First-principles data

[LDA] Hf2SrBaO6 in P4/mmm: volume of the unit cell = 136.8 Å³, number of formula units Z = 1, volume per atom = 13.68 Å³
[PBE0] Ba2YbTaO6 in Fm-3m: cell volume V (Z = 4) = 591.6 Å³
[r2SCAN] MgSiF6 in R-3: volume of the conventional unit cell (hexagonal axes, Z = 3) = 269.3 Å³
[PBE] geversite (PtSb2): unit-cell volume (Z = 4) = 280.6 Å³, volume per atom = 23.38 Å³
[r2SCAN] MgNb2Si in P-1: volume of the unit cell = 1423 Å³, number of formula units Z = 20, volume per atom = 17.79 Å³
[r2SCAN] TlSr3As3 in Cm: unit cell volume = 846.7 Å³, number of atoms in the cell = 28, volume per atom = 30.24 Å³
[MACE-MPA-0 (machine-learned potential)] TiNbCr4 in F-43m: volume of the unit cell (Z = 4) = 331.0 Å³
[r2SCAN] ZnCaBaAs2 in Cmc2_1: unit-cell volume = 535.6 Å³, number of atoms in the cell = 20